Computed values

When AlSbO3 [R-3] is calculated with r2SCAN+rVV10, the V_zz at the Al nucleus is 0.32 ×10²¹ V/m², the Al quadrupolar asymmetry parameter η_Q is 0.00, the magnitude of e²qQ/h at the Al site is 1.13 MHz, the Al NQR frequency ν_NQR (highest line) is 0.340 MHz, the V_zz at the Sb nucleus is -37.7 ×10²¹ V/m² and the Sb quadrupolar asymmetry parameter η_Q is 0.00.
When tetragonal PbTh₂N₂ [I4/mmm, No. 139] is calculated with r2SCAN meta-GGA, the V_zz at the Pb nucleus is -86.4 ×10²¹ V/m², the Pb quadrupolar asymmetry parameter η_Q is 0.00, the V_zz at the Th nucleus is 22.4 ×10²¹ V/m², the Th quadrupolar asymmetry parameter η_Q is 0.00, the magnitude of e²qQ/h at the Th site is 1685 MHz and the Th NQR frequency ν_NQR (highest line) is 505 MHz.
When rhombohedral Rb₄Pu₃SbTe₈ [R3̄m, No. 166] is calculated with r2SCAN+rVV10, the V_zz at the Sb nucleus is -4.14 ×10²¹ V/m², the Sb quadrupolar asymmetry parameter η_Q is 0.00, the magnitude of e²qQ/h at the Sb site is 54.3 MHz and the Sb NQR frequency ν_NQR (highest line) is 16.3 MHz.
We ran r2SCAN+rVV10 on rhombohedral GeTe (germanium telluride) [R3̄m, No. 166] and found that its V_zz at the Ge nucleus is -4.26 ×10²¹ V/m², its Ge quadrupolar asymmetry parameter η_Q is 0.00, its magnitude of e²qQ/h at the Ge site is 20.2 MHz, its Ge NQR frequency ν_NQR (highest line) is 3.37 MHz, its V_zz at the Te nucleus is -11.2 ×10²¹ V/m² and its Te quadrupolar asymmetry parameter η_Q is 0.00.
We ran r2SCAN meta-GGA on MgPt7Sb2P2 [I4/mmm] and found that its V_zz at the Mg nucleus is 0.14 ×10²¹ V/m², its Mg quadrupolar asymmetry parameter η_Q is 0.00, its magnitude of e²qQ/h at the Mg site is 0.656 MHz, its Mg NQR frequency ν_NQR (highest line) is 0.197 MHz, its V_zz at the Sb nucleus is -9.69 ×10²¹ V/m² and its Sb quadrupolar asymmetry parameter η_Q is 0.00.
We ran r2SCAN+rVV10 on CsGeTaS5 [P-1] and found that its V_zz at the Cs nucleus is 4.34 ×10²¹ V/m², its Cs quadrupolar asymmetry parameter η_Q is 0.74, its magnitude of e²qQ/h at the Cs site is 0.360 MHz, its Cs NQR frequency ν_NQR (highest line) is 0.073 MHz, its V_zz at the Ge nucleus is 5.67 ×10²¹ V/m² and its Ge quadrupolar asymmetry parameter η_Q is 0.60.
We ran r2SCAN meta-GGA on SrPdAl3 [Pnma] and found that its V_zz at the Sr nucleus is 5.40 ×10²¹ V/m², its Sr quadrupolar asymmetry parameter η_Q is 0.24, its magnitude of e²qQ/h at the Sr site is 39.8 MHz, its Sr NQR frequency ν_NQR (highest line) is 6.61 MHz, its V_zz at the Pd nucleus is -2.82 ×10²¹ V/m² and its Pd quadrupolar asymmetry parameter η_Q is 0.24.
When tetragonal ScPdPtAu [I4̄m2, No. 119] is calculated with r2SCAN meta-GGA, the V_zz at the Sc nucleus is -1.64 ×10²¹ V/m², the Sc quadrupolar asymmetry parameter η_Q is 0.00, the magnitude of e²qQ/h at the Sc site is 8.75 MHz, the Sc NQR frequency ν_NQR (highest line) is 1.87 MHz, the V_zz at the Pd nucleus is 8.74 ×10²¹ V/m² and the Pd quadrupolar asymmetry parameter η_Q is 0.00.
When monoclinic Tl₃InNp₂S₆ [C2/m, No. 12] is calculated with r2SCAN+rVV10, the V_zz at the In nucleus is 2.43 ×10²¹ V/m², the magnitude of e²qQ/h at the In site is 45.3 MHz and the In NQR frequency ν_NQR (highest line) is 7.55 MHz.
We ran r2SCAN+rVV10 on orthorhombic Ba₃Sb [Pnma, No. 62] and found that its V_zz at the Sb nucleus is -6.44 ×10²¹ V/m², its Sb quadrupolar asymmetry parameter η_Q is 0.82, its magnitude of e²qQ/h at the Sb site is 84.5 MHz and its Sb NQR frequency ν_NQR (highest line) is 23.0 MHz.
When triclinic AgNi(SO₄)F [P1̄, No. 2] is calculated with r2SCAN+U, the V_zz at the F nucleus is 9.25 ×10²¹ V/m² and the F quadrupolar asymmetry parameter η_Q is 0.73.
When hexagonal La₃Ni₂IrZn₃ [P6̄2m, No. 189] is calculated with r2SCAN meta-GGA, the V_zz at the La nucleus is 8.07 ×10²¹ V/m², the La quadrupolar asymmetry parameter η_Q is 0.50, the magnitude of e²qQ/h at the La site is 40.2 MHz, the La NQR frequency ν_NQR (highest line) is 8.39 MHz, the V_zz at the Ni nucleus is 5.44 ×10²¹ V/m² and the Ni quadrupolar asymmetry parameter η_Q is 0.00.
We ran r2SCAN meta-GGA on rhombohedral LaMg₂Pd₄Zn [R3̄m, No. 166] and found that its V_zz at the La nucleus is -10.4 ×10²¹ V/m², its La quadrupolar asymmetry parameter η_Q is 0.00, its magnitude of e²qQ/h at the La site is 51.9 MHz, its La NQR frequency ν_NQR (highest line) is 11.1 MHz, its V_zz at the Mg nucleus is 1.12 ×10²¹ V/m² and its Mg quadrupolar asymmetry parameter η_Q is 0.00.
We ran r2SCAN meta-GGA on SrLaAlO4 [I4mm] and found that its V_zz at the Sr nucleus is -2.96 ×10²¹ V/m², its Sr quadrupolar asymmetry parameter η_Q is 0.00, its magnitude of e²qQ/h at the Sr site is 21.9 MHz, its Sr NQR frequency ν_NQR (highest line) is 3.64 MHz, its V_zz at the La nucleus is -10.0 ×10²¹ V/m² and its La quadrupolar asymmetry parameter η_Q is 0.00.
We ran r2SCAN meta-GGA on orthorhombic NdCoSb₃ [Pbcm, No. 57] and found that its V_zz at the Co nucleus is 1.80 ×10²¹ V/m², its Co quadrupolar asymmetry parameter η_Q is 0.56, its magnitude of e²qQ/h at the Co site is 18.2 MHz and its Co NQR frequency ν_NQR (highest line) is 3.78 MHz.
We ran r2SCAN+rVV10 on Cu6NbWTe8 [P-4m2] and found that its V_zz at the Nb nucleus is -0.27 ×10²¹ V/m², its Nb quadrupolar asymmetry parameter η_Q is 0.00, its magnitude of e²qQ/h at the Nb site is 2.08 MHz, its Nb NQR frequency ν_NQR (highest line) is 0.346 MHz, its V_zz at the W nucleus is -3.05 ×10²¹ V/m² and its W quadrupolar asymmetry parameter η_Q is 0.00.
When LaCo4P12 [Im-3] is calculated with r2SCAN meta-GGA, the V_zz at the La nucleus is 0.00 ×10²¹ V/m², the V_zz at the Co nucleus is -1.20 ×10²¹ V/m², the Co quadrupolar asymmetry parameter η_Q is 0.00, the magnitude of e²qQ/h at the Co site is 12.2 MHz, the Co NQR frequency ν_NQR (highest line) is 2.62 MHz and the V_zz at the P nucleus is -4.35 ×10²¹ V/m².
When trigonal PbAs₂O₆ [P3̄1m, No. 162] is calculated with r2SCAN meta-GGA, the V_zz at the Pb nucleus is -16.1 ×10²¹ V/m², the Pb quadrupolar asymmetry parameter η_Q is 0.00, the V_zz at the As nucleus is 1.28 ×10²¹ V/m², the As quadrupolar asymmetry parameter η_Q is 0.00, the magnitude of e²qQ/h at the As site is 9.66 MHz and the As NQR frequency ν_NQR (highest line) is 4.83 MHz.
We ran r2SCAN+rVV10 on Na2Ti(OH)6 [R-3] and found that its V_zz at the Na nucleus is 0.56 ×10²¹ V/m², its Na quadrupolar asymmetry parameter η_Q is 0.00, its magnitude of e²qQ/h at the Na site is 1.40 MHz, its Na NQR frequency ν_NQR (highest line) is 0.699 MHz, its V_zz at the Ti nucleus is 0.22 ×10²¹ V/m² and its Ti quadrupolar asymmetry parameter η_Q is 0.00.
When triclinic Pd₁₃Sb₂ [P1̄, No. 2] is calculated with r2SCAN meta-GGA, the V_zz at the Sb nucleus is -5.21 ×10²¹ V/m², the Sb quadrupolar asymmetry parameter η_Q is 0.92, the magnitude of e²qQ/h at the Sb site is 68.5 MHz and the Sb NQR frequency ν_NQR (highest line) is 18.4 MHz.
When Tl2ZnGeSe4 [I-42m] is calculated with r2SCAN+rVV10, the V_zz at the Tl nucleus is -4.10 ×10²¹ V/m², the Tl quadrupolar asymmetry parameter η_Q is 0.23, the V_zz at the Zn nucleus is -1.83 ×10²¹ V/m², the Zn quadrupolar asymmetry parameter η_Q is 0.00, the magnitude of e²qQ/h at the Zn site is 5.41 MHz and the Zn NQR frequency ν_NQR (highest line) is 1.62 MHz.
When HfTaZn4 [F-43m] is calculated with r2SCAN meta-GGA, the V_zz at the Hf nucleus is -4.34 ×10²¹ V/m², the Hf quadrupolar asymmetry parameter η_Q is 0.00, the magnitude of e²qQ/h at the Hf site is 354 MHz, the Hf NQR frequency ν_NQR (highest line) is 75.8 MHz, the V_zz at the Ta nucleus is -5.38 ×10²¹ V/m² and the Ta quadrupolar asymmetry parameter η_Q is 0.00.
We ran r2SCAN+rVV10 on Sr2FeIr [R3m] and found that its V_zz at the Fe nucleus is 0.84 ×10²¹ V/m².
We ran r2SCAN meta-GGA on tetragonal Hf₅NbRu₄ [P4/mmm, No. 123] and found that its V_zz at the Nb nucleus is 4.41 ×10²¹ V/m², its Nb quadrupolar asymmetry parameter η_Q is 0.00, its magnitude of e²qQ/h at the Nb site is 34.1 MHz and its Nb NQR frequency ν_NQR (highest line) is 5.69 MHz.